Calculated properties

r²SCAN run on CaPdAg4 in F-43m finished: imaginary part of the interband dielectric function at 3 eV = 7.8, imaginary part of the interband dielectric function at 5 eV = 5.4